Simulation summary

NaMgPuCl6 in P-31c, #163 was studied in r2SCAN+U, where its average QTAIM atomic volume of Na equals 9.9 Å³, its average QTAIM atomic volume of Mg equals 5.5 Å³, its average QTAIM atomic volume of Pu equals 20.6 Å³ and its average QTAIM atomic volume of Cl equals 33.7 Å³.
ScNi5 in F-43m, #216 was studied in DFT-r2SCAN, where its intensity reflection coefficient at 450 nm equals 55 %, its intensity reflection coefficient at 550 nm equals 64 %, its intensity reflection coefficient at 633 nm equals 66 % and its intensity reflection coefficient at 650 nm equals 66 %.
Within optB88-vdW, Pd2AuSn in P4/mmm, #123 is found to have a θD from the mean sound velocity of 178.1 K.
Sc3Te2Se2 in C2/m, #12 was studied in r2SCAN+rVV10, where its bulk elastic modulus equals 57 GPa.